Simulation summary

vdW-DF3-opt2 gives rhombohedral Ta-Mo compound Ta3Mo2 [R-3m] a unit cell volume (hexagonal axes, 15 atoms) of 251.5 Å³.

HSE06 hybrid DFT predicts that PbNi2Sn2O7 [I4/mmm] (remark: not the ground state) has a unit cell volume (24 atoms) of 287.2 Å³.

PET-OMat-S (machine-learned potential) gives cubic Ba2IrPdO6 (barium iridium palladium oxide) [Fm-3m] (remark: not the ground state) a volume of the conventional unit cell of 567.1 Å³ and a number of formula units Z of 4.

r2SCAN+rVV10 predicts that monoclinic As3Hf3K2P4Pd9 [Pm] has a volume of the unit cell (21 atoms) of 354.9 Å³.

r2SCAN meta-GGA gives triclinic KSbTe3O12·H2O [P1] a cell volume V (20 atoms) of 257.4 Å³ and a volume per atom of 12.87 Å³.

r2SCAN meta-GGA predicts that hexagonal Pd-Al-Sn compound Pd6AlSn2 [P-62m] has a unit-cell volume of 146.2 Å³, a number of atoms in the cell of 9 and a volume per atom of 16.25 Å³.

r2SCAN meta-GGA gives tetragonal Sc-Nb-Pd compound ScNb2Pd [P4mm] a cell volume of 1438 Å³ and a number of atoms in the cell of 80.

DFT (PBEsol) predicts that PbHf3Se8 [Cmmm] has a volume of the conventional unit cell (Z = 2) of 642.2 Å³.

DFT (PBE) gives CaMnSi2O6 [C2/c] a cell volume V of 477.2 Å³ and a number of atoms in the cell of 40.

HSE06 hybrid DFT predicts that tetragonal In3Ga5Sb8 (indium gallium antimonide) [I-4m2] has a cell volume of 995.3 Å³ and a number of atoms in the cell of 32.

PET-OMAD-S (machine-learned potential) gives cubic red copper oxide (Cu2O) [Pn-3m] a conventional cell volume of 75.40 Å³ and a number of atoms in the cell of 6.

r2SCAN meta-GGA predicts that cubic Gd-Mg-Ir compound GdMgIr4 [F-43m] has a unit cell volume (Z = 4) of 414.0 Å³.

PET-MAD-S 1.6+D3(BJ) (machine-learned potential) predicts that In4Se5S [Cm] has a unit cell volume of 504.6 Å³ and a number of atoms in the cell of 20.

DFT (PBEsol) gives LiYAuGa [F-43m] a cell volume of 284.4 Å³ and a number of formula units Z of 4.

DFT (PBE) gives monoclinic sodium aurate (NaAuO2) [C2/m] a volume of the conventional unit cell (8 atoms) of 113.4 Å³.

PBE+D3(BJ) predicts that 1T-platinum(IV) selenide has a conventional cell volume of 59.19 Å³, a number of formula units Z of 1 and a volume per atom of 19.73 Å³.